DFT results

Crystal, Symmetry, Theory, Surface energy γ of the lowest-energy face in its most stable termination [J/m2], WF of the most easily formed facet in its most stable termination [eV]
Ca3Hf5C5O3, P4/mmm, DFT-r2SCAN, 0.77, 1.65
Th5Pb3, P6_3/mcm, DFT-r2SCAN, 0.96, 3.54